First-principles data

- PbCu2O2 (space group C2/c): AM05 cell volume V 296.6 Å³, number of atoms in the cell 20, volume per atom 14.83 Å³
- MnAu (space group Pm-3m): LDA (remark: not the ground state) cell volume V 30.33 Å³, number of formula units Z 1, volume per atom 15.16 Å³
- RhGa2In (space group I-4m2): HISS cell volume V (8 atoms) 129.5 Å³
- LuAuO2 (space group R-3m): r²SCAN cell volume V (hexagonal axes, 12 atoms) 187.4 Å³
- Co2Ni8Pd (space group C2/m): r²SCAN cell volume V 241.6 Å³, number of atoms in the cell 22
- BeCdGe2As4 (space group I-4): r²SCAN cell volume V (16 atoms) 358.9 Å³
- Ba2Mg4Se5S (space group C2): rMS-RPBEl cell volume V (24 atoms) 640.9 Å³
- HfMnFe (space group Imma): r²SCAN cell volume V 175.3 Å³, number of atoms in the cell 12